Task: give the experimental result for CdS (cubic, F-43m, 8 atoms per cell).
Answer: unit cell volume 199.1 Å³